Crystal	Space group	Method	Remark	NLO coefficient d11 [pm/V]
BiGa3(BO3)4	R32	DFT-r2SCAN	signs depend on the cell's orientation	3.67